InPd2Mg [P4/mmm] by r²SCAN => volume-normalised absorption cross-section of a small spherical particle in water over 400–700 nm 37 μm²/μm³, volume-normalised absorption cross-section of a small spherical particle in water over 700–1350 nm 2.4 μm²/μm³
Sr2InRhO6 [Fm-3m] by r²SCAN => volume-normalised absorption cross-section of a small spherical particle in water over 400–700 nm 7.2 μm²/μm³, volume-normalised absorption cross-section of a small spherical particle in water over 700–1350 nm 5.5 μm²/μm³
Ho2OsB6 [Pbam] by r²SCAN => volume-normalised absorption cross-section of a small spherical particle in water over 400–700 nm 9.4 μm²/μm³, volume-normalised absorption cross-section of a small spherical particle in water over 700–1350 nm 3.2 μm²/μm³
HfMg [P-3m1] by r²SCAN => volume-normalised absorption cross-section of a small spherical particle in water over 400–700 nm 14 μm²/μm³, volume-normalised absorption cross-section of a small spherical particle in water over 700–1350 nm 4.4 μm²/μm³
Au4Ag4Ca3 [Immm] by r²SCAN => volume-normalised absorption cross-section of a small spherical particle in water over 400–700 nm 34 μm²/μm³, volume-normalised absorption cross-section of a small spherical particle in water over 700–1350 nm 4.8 μm²/μm³
MgNbNi2Sn2 [R3m] by r²SCAN => volume-normalised absorption cross-section of a small spherical particle in water over 400–700 nm 11 μm²/μm³, volume-normalised absorption cross-section of a small spherical particle in water over 700–1350 nm 3.5 μm²/μm³
Au5Cu [P-62m] by r²SCAN => volume-normalised absorption cross-section of a small spherical particle in water over 400–700 nm 30 μm²/μm³, volume-normalised absorption cross-section of a small spherical particle in water over 700–1350 nm 1.8 μm²/μm³
Sr2RhIr3Ge4 [P-4m2] by r²SCAN => volume-normalised absorption cross-section of a small spherical particle in water over 400–700 nm 22 μm²/μm³, volume-normalised absorption cross-section of a small spherical particle in water over 700–1350 nm 5.1 μm²/μm³
AlAg [Pmmn] by r²SCAN => volume-normalised absorption cross-section of a small spherical particle in water over 400–700 nm 8.3 μm²/μm³, volume-normalised absorption cross-section of a small spherical particle in water over 700–1350 nm 3.2 μm²/μm³
Zr5FeRh2 [Pbam] by r²SCAN => volume-normalised absorption cross-section of a small spherical particle in water over 400–700 nm 11 μm²/μm³, volume-normalised absorption cross-section of a small spherical particle in water over 700–1350 nm 4.5 μm²/μm³
Nb4GeC2N [P-6m2] by r²SCAN => volume-normalised absorption cross-section of a small spherical particle in water over 400–700 nm 15 μm²/μm³, volume-normalised absorption cross-section of a small spherical particle in water over 700–1350 nm 5.8 μm²/μm³
Pd2Y4O [P2_1/m] by r²SCAN => volume-normalised absorption cross-section of a small spherical particle in water over 400–700 nm 28 μm²/μm³, volume-normalised absorption cross-section of a small spherical particle in water over 700–1350 nm 7.7 μm²/μm³
Ni2ZrCaAs2 [P6_3/mmc] by r²SCAN => volume-normalised absorption cross-section of a small spherical particle in water over 400–700 nm 18 μm²/μm³, volume-normalised absorption cross-section of a small spherical particle in water over 700–1350 nm 7.3 μm²/μm³
Y3AsSe2 [Immm] by r²SCAN => volume-normalised absorption cross-section of a small spherical particle in water over 400–700 nm 17 μm²/μm³, volume-normalised absorption cross-section of a small spherical particle in water over 700–1350 nm 27 μm²/μm³
Cu3Au-type Pt3Cr by r²SCAN => volume-normalised absorption cross-section of a small spherical particle in water over 400–700 nm 13 μm²/μm³, volume-normalised absorption cross-section of a small spherical particle in water over 700–1350 nm 2.7 μm²/μm³
Al4Ga3Ag [Imm2] by r²SCAN => volume-normalised absorption cross-section of a small spherical particle in water over 400–700 nm 3.8 μm²/μm³, volume-normalised absorption cross-section of a small spherical particle in water over 700–1350 nm 1.0 μm²/μm³
CuIrRh2 [P4/mmm] by r²SCAN => volume-normalised absorption cross-section of a small spherical particle in water over 400–700 nm 8.4 μm²/μm³, volume-normalised absorption cross-section of a small spherical particle in water over 700–1350 nm 1.7 μm²/μm³
BiAg2SrSb [P4/nmm] by r2SCAN+rVV10 => volume-normalised absorption cross-section of a small spherical particle in water over 400–700 nm 13 μm²/μm³, volume-normalised absorption cross-section of a small spherical particle in water over 700–1350 nm 10 μm²/μm³
Pd8MgCa3 [R3m] by r²SCAN => volume-normalised absorption cross-section of a small spherical particle in water over 400–700 nm 23 μm²/μm³, volume-normalised absorption cross-section of a small spherical particle in water over 700–1350 nm 4.8 μm²/μm³
Au3IrSr2Ge4 [P-4m2] by r²SCAN => volume-normalised absorption cross-section of a small spherical particle in water over 400–700 nm 26 μm²/μm³, volume-normalised absorption cross-section of a small spherical particle in water over 700–1350 nm 5.0 μm²/μm³
Al11IrY [C2/m] by r²SCAN => volume-normalised absorption cross-section of a small spherical particle in water over 400–700 nm 9.2 μm²/μm³, volume-normalised absorption cross-section of a small spherical particle in water over 700–1350 nm 2.3 μm²/μm³
BiIn4 [Cmce] by r2SCAN+rVV10 => volume-normalised absorption cross-section of a small spherical particle in water over 400–700 nm 8.1 μm²/μm³, volume-normalised absorption cross-section of a small spherical particle in water over 700–1350 nm 1.8 μm²/μm³
Al2Hg2Ac [P4/nmm] by r²SCAN => volume-normalised absorption cross-section of a small spherical particle in water over 400–700 nm 12 μm²/μm³, volume-normalised absorption cross-section of a small spherical particle in water over 700–1350 nm 5.6 μm²/μm³
Rh2Mg11 [I-43m] by r²SCAN => volume-normalised absorption cross-section of a small spherical particle in water over 400–700 nm 14 μm²/μm³, volume-normalised absorption cross-section of a small spherical particle in water over 700–1350 nm 3.8 μm²/μm³
Cu2Pd9Zr [P4/mmm] by r²SCAN => volume-normalised absorption cross-section of a small spherical particle in water over 400–700 nm 16 μm²/μm³, volume-normalised absorption cross-section of a small spherical particle in water over 700–1350 nm 4.3 μm²/μm³
NiVTi [P4/nmm] by r²SCAN => volume-normalised absorption cross-section of a small spherical particle in water over 400–700 nm 10 μm²/μm³, volume-normalised absorption cross-section of a small spherical particle in water over 700–1350 nm 4.6 μm²/μm³
HfTa2Pd9 [I4/mmm] by r²SCAN => volume-normalised absorption cross-section of a small spherical particle in water over 400–700 nm 7.3 μm²/μm³, volume-normalised absorption cross-section of a small spherical particle in water over 700–1350 nm 3.7 μm²/μm³
Ni2AuTe3 [P-3m1] by r²SCAN => volume-normalised absorption cross-section of a small spherical particle in water over 400–700 nm 17 μm²/μm³, volume-normalised absorption cross-section of a small spherical particle in water over 700–1350 nm 3.6 μm²/μm³
PdBa2 [I4_1/amd] by r²SCAN => volume-normalised absorption cross-section of a small spherical particle in water over 400–700 nm 33 μm²/μm³, volume-normalised absorption cross-section of a small spherical particle in water over 700–1350 nm 9.4 μm²/μm³
Ga4Sr3Si2 [C2/m] by r²SCAN => volume-normalised absorption cross-section of a small spherical particle in water over 400–700 nm 11 μm²/μm³, volume-normalised absorption cross-section of a small spherical particle in water over 700–1350 nm 6.8 μm²/μm³
Rh2TiMg [P4/mmm] by r²SCAN => volume-normalised absorption cross-section of a small spherical particle in water over 400–700 nm 12 μm²/μm³, volume-normalised absorption cross-section of a small spherical particle in water over 700–1350 nm 4.6 μm²/μm³
La3Zn4Ge2 [C2/m] by r²SCAN => volume-normalised absorption cross-section of a small spherical particle in water over 400–700 nm 16 μm²/μm³, volume-normalised absorption cross-section of a small spherical particle in water over 700–1350 nm 5.3 μm²/μm³